La3Ir2CuIn3 (P-62m)
functional: r²SCAN
calculated bandgap: 0.00 eV

Sr3Cr(BO3)3 (R-3)
functional: r²SCAN+U
maximum phonon wavenumber: 1351 1/cm
maximum longitudinal phonon frequency at the Gamma point: 1333 1/cm
average phonon frequency ⟨ω⟩: 486 1/cm
Debye temperature from the first moment of the phonon density of states: 932 K
widest phononic band gap: 247 1/cm
vibrational zero-point energy: 90.4 meV per atom

iron germanide Fe5Ge2 (No. 166)
functional: r²SCAN
bulk modulus: 150 GPa

zirconium telluride Zr2Te (No. 12)
functional: r²SCAN+rVV10
remark: metallic, and in good metals electrons carry most of the heat
bulk/shear modulus ratio: 1.86
P-wave velocity VP: 4.30 km s⁻¹
transverse wave speed cT: 2.41 km s⁻¹
mean acoustic wave velocity: 2.68 km s⁻¹
Debye temperature θD: 274 K
minimal lattice thermal conductivity (k_min): 0.60 W/(m·K)

lanthanum bismuth selenide La3BiSe6 (No. 36), (010) facet, Bi-terminated, with 3 Se and 3 La beneath
functional: r²SCAN+rVV10
outward displacement of the outermost Bi atoms relative to the slab centre: -1.60 Å

Bi2Sb2Se3Te3, I replacing Se (I_Se) (3-fold site) in a sheet, 1 out of 6
functional: HSE06
calculated largest gap near EF: 0.684 eV
calculated energy gap between occupied and unoccupied states: 0.000 eV

Mg-Pt-In compound MgPt4In3 (No. 139)
functional: r²SCAN
remark: metallic, and in good metals electrons carry most of the heat
bulk/shear modulus ratio: 4.21
P-wave velocity VP: 3.84 km s⁻¹
transverse wave speed cT: 1.63 km s⁻¹
mean acoustic wave velocity: 1.84 km s⁻¹
Debye temperature θD: 213 K
minimal lattice thermal conductivity (k_min): 0.59 W/(m·K)

Sr-Au-Bi compound Sr5Au2Bi (No. 140)
functional: r²SCAN
modulus of elasticity in shear: 14.4 GPa
tensile modulus: 37.3 GPa
Poisson's ratio σ: 0.30
ρ_calc: 6.16 g/cc
bulk modulus: 30.0 GPa
A^U: 0.36

platinum titanium oxide PtTiO4 (No. 109), (100) facet
functional: r²SCAN+U
surface energy per unit area: 1.26 J/m²

titanium vanadium oxide TiVO4 (No. 13)
functional: r²SCAN+U
magnetization M: 0.17 Bohr magnetons per atom

Cu2Fe3O24P6V (No. 1)
functional: r²SCAN+U
effective mass of electrons: 17.00 m0

LaGaTeSe (Pm)
functional: HSE06
⟨dNN⟩ (Ga site, 3-fold coordination): 2.713 Å

nickel platinum silicide Ni7PtSi8 (No. 2), at 600 kelvin
functional: r²SCAN
remark: metallic, and in good metals electrons carry most of the heat; the lattice part leaves out scattering by electrons, so may be too high
lattice thermal conductivity: 2.5 W/(m·K)
lattice thermal conductivity κ_pure of isotopically pure material: 2.5 W/(m·K)
lattice thermal conductivity including grain-boundary scattering (100 nm grains): 2.0 W/(m·K)
lattice thermal diffusivity: 0.78 mm²/s
volumetric specific heat at constant volume: 3.24 MJ/(m³ K)
anharmonic linewidth/frequency (heat-capacity-weighted, %): 2.7

lithium magnesium cadmium phosphide Li2MgCdP2 (No. 115)
functional: LDA
volume per atom: 17.4 Å³/atom

tugtupite (AlBeClNa4O12Si4)
functional: r²SCAN
main Raman peak position: 464 1/cm
area fraction of the most intense Raman line in per cent: 19
Raman efficiency of the strongest peak: 7.6 ×10⁻⁹ per cm per sr
combined scattering efficiency of all Raman-active modes: 40 ×10⁻⁹ per cm per sr
isotropic average of the electronic dielectric tensor: 2.25

Ni5Ga3 (Cmmm)
functional: r²SCAN
heat of formation: -0.36 eV/atom

calcium iridium hydride Ca2IrH5 (No. 107)
functional: PET-OMAD-S (machine-learned potential)
C44: 34.43 GPa
Poisson's ratio (Voigt–Reuss–Hill average): 0.189
polycrystalline longitudinal sound velocity: 4.564 km s⁻¹
transverse wave speed cT in a polycrystalline solid: 2.827 km s⁻¹
θD from the mean sound velocity: 413.2 K

Zr-In compound Zr3In (No. 223)
functional: HSE06
calculated bandgap: 0.00 eV

RhZn5 (P-62m)
functional: r²SCAN
width of the energy range where the principal components of Re ε differ in sign: 0.00 eV
mean imaginary part of the interband dielectric function from 800 to 2500 nm: 34

ErTaRu2 (Fm-3m)
functional: r²SCAN
bulk modulus: 199 GPa

copper zinc fluoride CuZnF5 (No. 15)
functional: r²SCAN
elastic modulus c11: 177 GPa
elastic modulus c12: 28.7 GPa
elastic modulus c13: 71.4 GPa
elastic modulus c22: 143 GPa
elastic modulus c23: 48.1 GPa
elastic modulus c33: 153 GPa

magnesium gallium molybdenum oxide MgGaMoO4 (No. 74), at 300 kelvin
functional: r²SCAN+U
heat-carrier mean free path (median): 170 nm
median group velocity of heat-carrying phonons: 3.8 km s⁻¹
thermal-conductivity-weighted median phonon lifetime: 35 ps

MgLaPd2Si (I-4m2)
functional: PBEsol
lowest Γ-point phonon frequency excluding acoustic modes (imaginary reported as negative): 73.47 1/cm
phonon-limited basal-plane resistivity at 300 K: 41.41 μΩ·cm
phonon resistivity ρph parallel to c at T = 300 K: 113.5 μΩ·cm
electron-phonon interaction constant lambda: 0.765
electron mean free path λ (300 K): 2.975 nm

barium palladium bismuth arsenide BaPd2BiAs (No. 11)
functional: r²SCAN
unscreened intraband plasma energy: 4.00 eV
minimum unscreened plasma energy over polarizations: 1.59 eV
lowest plasmon energy: 10.88 eV
plasmonic figure of merit −ε′/ε″ at 633 nm: 0.52
αs (opaque sample): 43 %
VLT (10 nm film): 50 %

V-W-Mo compound V2W3Mo4 (No. 164)
functional: r²SCAN
total DOS at the Fermi energy calculated with SOC: 0.47 per eV per atom

yttrium tin antimonide Y10Sn3Sb3 (No. 189), (10-11) facet, terminated by a half layer of Y, with Sb beneath and, on the other side, terminated by a half layer of Y, with Sn beneath
functional: r²SCAN
γ_avg: 1.18 J/m²
mean direction-averaged surface stress (tensile positive): 1.1 N/m

BaCsFTe (No. 129)
functional: PET-MAD-S 1.6+D3(BJ) (machine-learned potential)
volume per atom: 33.8 Å³/atom

P-4m2 Si3Ge(112) [diamond structure (110)] on Pm-3m SrTiO3(110)
functional: r²SCAN+rVV10
ideal work of separation (W_sep): 1.80 J/m²
shortest nearest-neighbor distance across the interface: 1.71 Å
interface dipole: 1.29 eV

Ca11Fe2N10 (Cm)
functional: HSE06, on the structure from r²SCAN, of the electrons alone, at long wavelengths
optical birefringence: 0.176
index of refraction (n): 2.235

yttrium cobalt chromium oxide Y2CoCrO6 (No. 14)
functional: r²SCAN+U
elastic modulus c44: 125 GPa
elastic modulus c55: 95.0 GPa
elastic modulus c66: 119 GPa
elastic modulus c15: 3.1 GPa
elastic modulus c25: 2.7 GPa
elastic modulus c35: -4.8 GPa

strontium lead nickel oxide Sr3PbNiO6 (No. 167)
functional: r²SCAN+U
conduction-band density-of-states effective mass: 0.42 m0
effective density of states in the conduction band at 300 K: 6.9e+18 per cm³
energy separation to the next conduction band of the same spin: 0.71 eV
hole effective mass: 7.4 m0
mh* (DOS): 15 m0
300 K effective density of valence-band states NV: 1.4e+21 per cm³

wurtzite GaN (P63mc), O on N's site next to a vacancy of Ga
functional: HSE06
net spin magnetic moment ms at defect charge -1: 1 μ_B
net spin magnetic moment ms at defect charge -2: 0 μ_B